Simulation summary

compound	symmetry	theory	modulus of rigidity (G) [GPa]	E [GPa]	Poisson's coefficient ν	crystal density [g/cm3]	B [GPa]	elastic anisotropy (universal index)
TiRh3In2	P4/mmm	DFT-r2SCAN	65.0	174	0.34	10.2	178	0.78